Compound; Symmetry; Functional; Average DOS within approximately ±0.2 eV of the Fermi level [states/eV per atom]
ScMo5; C2/m, no. 12; r2SCAN+D3(BJ); 0.643
Ge3SSe3Te2; Cm, no. 8; rev-vdW-DF2; 0.392